r²SCAN run on LiTa3N4 [Pmma, No. 51] finished: cell volume per atom = 10.0 Å3/atom
r²SCAN run on Ba2CaSi2O6 [R-3m, No. 166], (01-15) face, BaO-terminated, with SiO2 beneath, from the bulk band edges finished: surface electron affinity χ = 1.24 eV
r²SCAN+rVV10 run on Ba2AtBrF2 [P4mm, No. 99] finished: avg. Bader vol. (Ba) = 25.3 Å³, avg. Bader vol. (At) = 50.9 Å³, avg. Bader vol. (Br) = 38.3 Å³, avg. Bader vol. (F) = 14.5 Å³
r²SCAN run on Zr4CoCu3 [Pmm2, No. 25] finished: Zr 4d PDOS per atom integrated over occupied states = 3.2, centroid of the occupied Zr 4d PDOS (EF = 0) = -1.96 eV, Co 3d PDOS per atom integrated over occupied states = 7.8, centroid of the occupied Co 3d PDOS (EF = 0) = -2.10 eV, Cu 3d PDOS per atom integrated over occupied states = 9.6, centroid of the occupied Cu 3d PDOS (EF = 0) = -3.67 eV
MACE-MPA-0 (machine-learned potential) run on Zr4ZnCdS [P-1, No. 2] finished: lowest optical-branch frequency at the BZ center (negative for an imaginary mode) = 38.75 cm^-1
r²SCAN run on La8Fe4Ti4SiAs3N12 [P4mm, No. 99] finished: magnetic moment = 0.03 μB/atom
r²SCAN run on WMo3Fe8 [P3m1, No. 156] finished: tungsten electric field gradient (Vzz) = -1.95 ×10²¹ V/m², (Vxx − Vyy)/Vzz at the W site = 0.00
r²SCAN run on Hf2Co3Ga4 [Fmmm] finished: hafnium electric field gradient (Vzz) = 11.8 ×10²¹ V/m², (Vxx − Vyy)/Vzz at the Hf site = 0.79, Hf NQCC (absolute value) = 958 MHz, frequency of the uppermost Hf NQR line = 192 MHz, gallium electric field gradient (Vzz) = -6.21 ×10²¹ V/m², (Vxx − Vyy)/Vzz at the Ga site = 0.55
r²SCAN run on Mg2TiRh5B2 [P4/mbm] finished: ħω_ph at 50% of cumulative ρ(77 K) = 16 meV
r²SCAN run on BaSr4Zn [P4/mmm] finished: ΔHf = -0.05 eV atom⁻¹
r²SCAN run on TiMnIrAl [I-4m2, No. 119] finished: critical temperature for antiferromagnetic order = 491 K, magnetic transition temperature from mean-field theory (MFT) = 647 K, asymptotic Curie temperature = -786 K, magnon bandwidth W = 116 meV
r²SCAN run on La2Cu6P5 [I4/mmm] finished: interband contribution to ε2 at 0.5 eV = 76, interband contribution to ε2 at 0.75 eV = 36, interband contribution to ε2 at 1 eV = 25, interband contribution to ε2 at 1.25 eV = 13, interband contribution to ε2 at 1.5 eV = 10, interband contribution to ε2 at 2 eV = 8.4